Simulation summary

1. La2Au4Ga3Ge (P-4m2): r2SCAN meta-GGA unscreened free-carrier plasma energy ħω_p 4.71 eV, minimum principal-axis bare plasma energy ħω_p,min 3.45 eV, ħω of the lowest plasmon 12.86 eV, plasmonic quality factor −ε_1/ε_2 at 633 nm 0.35, solar absorptance α_s (opaque) 38 %, visible transmittance T_vis at a film thickness of 10 nm 27 %
2. Pd2CuZn (P4/mmm): r2SCAN meta-GGA unscreened free-carrier plasma energy ħω_p 5.76 eV, minimum principal-axis bare plasma energy ħω_p,min 5.61 eV, plasmonic quality factor −ε_1/ε_2 at 633 nm 0.49, solar absorptance α_s (opaque) 36 %, visible transmittance T_vis at a film thickness of 10 nm 28 %, energy width ΔE of the hyperbolic window 0.00 eV
3. Ta3Nb3Rh2 (Pmm2): r2SCAN meta-GGA unscreened free-carrier plasma energy ħω_p 3.78 eV, ħω of the lowest plasmon 22.63 eV, plasmonic quality factor −ε_1/ε_2 at 633 nm 0.11, solar absorptance α_s (opaque) 34 %, visible transmittance T_vis at a film thickness of 10 nm 10 %, energy width ΔE of the hyperbolic window 0.00 eV
4. Pt7Ge2Sb (I4/mmm, No. 139): r2SCAN meta-GGA unscreened free-carrier plasma energy ħω_p 3.89 eV, minimum principal-axis bare plasma energy ħω_p,min 3.00 eV, ħω of the lowest plasmon 17.25 eV, plasmonic quality factor −ε_1/ε_2 at 633 nm 0.30, solar absorptance α_s (opaque) 38 %, visible transmittance T_vis at a film thickness of 10 nm 22 %
5. intermetallic La3Ir4Ga2 (C2/m, No. 12): r2SCAN meta-GGA unscreened free-carrier plasma energy ħω_p 3.35 eV, minimum principal-axis bare plasma energy ħω_p,min 2.25 eV, ħω of the lowest plasmon 12.50 eV, plasmonic quality factor −ε_1/ε_2 at 633 nm 0.04, solar absorptance α_s (opaque) 43 %, visible transmittance T_vis at a film thickness of 10 nm 25 %
6. Zr (P63/mmc, No. 194): r2SCAN meta-GGA unscreened free-carrier plasma energy ħω_p 4.44 eV, ħω of the lowest plasmon 16.26 eV, plasmonic quality factor −ε_1/ε_2 at 633 nm 0.03, solar absorptance α_s (opaque) 37 %, visible transmittance T_vis at a film thickness of 10 nm 20 %, energy width ΔE of the hyperbolic window 0.00 eV
7. lanthanum iridium tin germanide LaIr2SnGe (P4/nmm, No. 129): r2SCAN meta-GGA unscreened free-carrier plasma energy ħω_p 3.54 eV, minimum principal-axis bare plasma energy ħω_p,min 2.04 eV, ħω of the lowest plasmon 15.77 eV, plasmonic quality factor −ε_1/ε_2 at 633 nm 0.04, solar absorptance α_s (opaque) 46 %, visible transmittance T_vis at a film thickness of 10 nm 32 %
8. intermetallic Hf2Ru3Ga (P4/mmm, No. 123): r2SCAN meta-GGA unscreened free-carrier plasma energy ħω_p 4.81 eV, minimum principal-axis bare plasma energy ħω_p,min 4.65 eV, ħω of the lowest plasmon 16.30 eV, solar absorptance α_s (opaque) 50 %, visible transmittance T_vis at a film thickness of 10 nm 22 %, energy width ΔE of the hyperbolic window 0.00 eV
9. palladium platinum indium telluride Pd3PtIn2Te6 (P-3m1, No. 164): r2SCAN+rVV10 unscreened free-carrier plasma energy ħω_p 3.32 eV, minimum principal-axis bare plasma energy ħω_p,min 2.99 eV, ħω of the lowest plasmon 16.37 eV, plasmonic quality factor −ε_1/ε_2 at 633 nm 0.34, solar absorptance α_s (opaque) 37 %, visible transmittance T_vis at a film thickness of 10 nm 20 %
10. nickel palladium boride NiPd2B (Pmma, No. 51): r2SCAN meta-GGA unscreened free-carrier plasma energy ħω_p 4.23 eV, minimum principal-axis bare plasma energy ħω_p,min 3.55 eV, ħω of the lowest plasmon 20.44 eV, plasmonic quality factor −ε_1/ε_2 at 633 nm 0.33, solar absorptance α_s (opaque) 35 %, visible transmittance T_vis at a film thickness of 10 nm 23 %
11. intermetallic Sc7Bi (Fm-3m, No. 225): r2SCAN meta-GGA unscreened free-carrier plasma energy ħω_p 2.36 eV, ħω of the lowest plasmon 13.50 eV, plasmonic quality factor −ε_1/ε_2 at 633 nm 0.24, solar absorptance α_s (opaque) 43 %, visible transmittance T_vis at a film thickness of 10 nm 30 %, average interband ε₂ between 800 and 2500 nm 37
12. dysprosium nickel germanide DyNiGe (Pnma, No. 62): r2SCAN meta-GGA unscreened free-carrier plasma energy ħω_p 3.56 eV, minimum principal-axis bare plasma energy ħω_p,min 3.15 eV, ħω of the lowest plasmon 16.05 eV, solar absorptance α_s (opaque) 51 %, visible transmittance T_vis at a film thickness of 10 nm 33 %, energy width ΔE of the hyperbolic window 0.00 eV
13. intermetallic HfCuSn (P63mc, No. 186): r2SCAN meta-GGA unscreened free-carrier plasma energy ħω_p 3.25 eV, minimum principal-axis bare plasma energy ħω_p,min 2.30 eV, ħω of the lowest plasmon 15.54 eV, solar absorptance α_s (opaque) 49 %, visible transmittance T_vis at a film thickness of 10 nm 27 %, energy width ΔE of the hyperbolic window 0.00 eV
14. intermetallic NiPt4Cu (P4/mmm, No. 123): r2SCAN meta-GGA unscreened free-carrier plasma energy ħω_p 6.78 eV, minimum principal-axis bare plasma energy ħω_p,min 5.91 eV, ħω of the lowest plasmon 23.10 eV, plasmonic quality factor −ε_1/ε_2 at 633 nm 0.81, solar absorptance α_s (opaque) 25 %, visible transmittance T_vis at a film thickness of 10 nm 21 %
15. Ta2BeP (P21/m): r2SCAN meta-GGA unscreened free-carrier plasma energy ħω_p 5.03 eV, minimum principal-axis bare plasma energy ħω_p,min 4.12 eV, ħω of the lowest plasmon 22.17 eV, solar absorptance α_s (opaque) 41 %, visible transmittance T_vis at a film thickness of 10 nm 22 %, energy width ΔE of the hyperbolic window 0.00 eV
16. intermetallic Fe2HfSn (Fm-3m, No. 225): r2SCAN meta-GGA unscreened free-carrier plasma energy ħω_p 2.59 eV, ħω of the lowest plasmon 17.97 eV, solar absorptance α_s (opaque) 49 %, visible transmittance T_vis at a film thickness of 10 nm 37 %, average interband ε₂ between 800 and 2500 nm 32